compound & symmetry & method & result \\
\hline
Cs2BrI & P4/mmm, #123 & PET-MAD-S 1.6+D3(BJ) (machine-learned potential) & unit cell volume (4 atoms) 172.8 Å³ \\
Ca2VN3 & C2/c, #15 & PBEsol & cell volume V 334.0 Å³; number of atoms in the cell 24 \\
Mg2ZnCd3Se3Te3 & Cm, #8 & r2SCAN & unit-cell volume (Z = 2) 722.2 Å³ \\
chalcopyrite ZnGeSb2 & - & mBEEF & unit cell volume 456.3 Å³; number of formula units Z 4; volume per atom 28.52 Å³ \\
HgCdO2 & C2/m & r2SCAN & unit cell volume 129.7 Å³; number of formula units Z 2 \\
GeTcO4 & P2_1/c, #14 & HSE06 & unit cell volume (12 atoms) 121.6 Å³ \\
Ge3Sb4 & Fd-3m, #227 & r2SCAN+SOC & unit cell volume (Z = 8) 1601 Å³ \\
Na3SbNi2O6 & C2/m & PBE+U & volume of the unit cell 269.5 Å³; number of atoms in the cell 24 \\